First-principles data

Q: What does PBE+D3(BJ) give for 2H-SnS2 in P-3m1?
A: The unit cell volume is 67.51 Å³ and the number of atoms in the cell is 3.

Task: estimate the MS2 result for cubic scandium nitride.
Answer: conventional cell volume (8 atoms) 91.58 Å³ and volume per atom 11.45 Å³